Calculated properties

Compound & Space group & Case & Theory & Static k value \\
\hline
La2Br4ICl & Amm2 & +2.4% shear strain between [010] and [100] & r2SCAN & 8.8 \\